Calculated properties

compound & space group & theory & remark & magnetic moment [μB per formula unit] \\
\hline
V2SnO5 & Cmc21 & r²SCAN & - & 0.00 \\
Ba-Ti-Bi compound BaTi$_2$Bi$_2$ & I4/mmm, #139 & r²SCAN & - & 0.00 \\
Sr2CoMoO6 & C2/m & PBE+U & - & 0.00 \\
Yb-Mn-Pb compound YbMn$_2$Pb$_2$ & I4/mmm, #139 & r²SCAN & not the ground state; doubtful: it relaxed to a cell whose proportions differ from the given one's by over 8%; 4f moments left out & 8.17 \\
anti-K2NiF4-type Ca$_4$Bi$_2$O & - & r²SCAN & - & 0.00 \\
InAl$_{15}$Si$_8$Se$_8$ & C2, #5 & r²SCANh & - & 0.00 \\
lead tin ruthenium oxide (Pb$_3$SnRu$_2$O$_9$) & P4/mmm, #123 & r²SCAN+rVV10 & another spin order may be lower & 4.10 \\
tin hexathiohypodiphosphate & P$\bar{3}$1c, #163 & r²SCAN+rVV10 & - & 0.00 \\
vanadium nickel phosphide (V$_2$NiP) & I$\bar{4}$, #82 & GGA-PBE & - & 0.00 \\
Co-Ni-Pd compound Co$_6$NiPd & Pm, #6 & GGA-PBEsol & another spin order may be lower & 10.93 \\
thallium magnesium trifluoride & Pm$\bar{3}$m, #221 & r²SCAN+rVV10 & - & 0.00 \\
ScPd2 & Immm & r²SCAN & - & 0.00 \\
VSbO$_5$ & C2/c, #15 & HSE & - & 0.00 \\
lithium silver fluoride (Li$_2$AgF$_6$) & P2$_1$/c, #14 & r²SCAN & the magnetic order is undecided & 1.00 \\
CoMnPdF6 & P312 & r²SCAN+U & - & 6.00 \\
manganese nickel germanide (Mn$_3$Ni$_{24}$Ge$_5$) & P4/mmm, #123 & r²SCAN & the magnetic order is undecided & 17.66 \\
RbKNaTlF6 & P21 & HSEsol & - & 0.00 \\
Ba3PbUS6 & R-3c & r²SCAN+rVV10 & - & 0.00 \\
sodium cobalt oxide (Na$_3$CoO$_4$) & Fmm2, #42 & r²SCAN+U & - & 0.00 \\
AgCuZnSiTe$_4$ & Pc, #7 & r²SCANh & - & 0.00 \\
manganic oxide & C2/m, #12 & r²SCAN+rVV10 & - & 0.00 \\
Cu$_5$Al$_2$B$_3$S$_{10}$ & C2, #5 & GGA-PBE & - & 0.00 \\
Fe-Ru-Rh-Sn compound Fe$_2$Ru$_3$RhSn$_2$ & Amm2, #38 & r²SCAN & - & 10.21 \\
Gd-Pd-Sn compound GdPdSn & P$\bar{6}$2m, #189 & GGA-PBEsol & other calculations of this phase find no net moment & 7.11 \\
CaBiO3 & R3 & r²SCAN & - & 0.00 \\
lithium magnesium phosphide (LiMgP) & Fddd, #70 & LAK & - & 0.00 \\
Tb-Zr-Pt compound TbZrPt$_6$ & Fm$\bar{3}$m, #225 & r²SCAN & 4f moments left out & 0.00 \\
ScZr$_2$N$_3$F$_2$ & Cmcm, #63 & r²SCAN & - & 0.00 \\
thallium manganese fluoride (TlMnF$_6$) & P$\bar{1}$, #2 & r²SCAN+U & - & 0.00 \\
NbVSn2O8 & Immm & LAK & another spin order may be lower & 2.00 \\
chromous iodide & P312, #149 & r²SCAN+rVV10 & - & 4.00 \\
sodium hafnium tin boride (NaHf$_2$SnB$_3$) & P$\bar{3}$m1, #164 & r²SCAN & - & 0.00 \\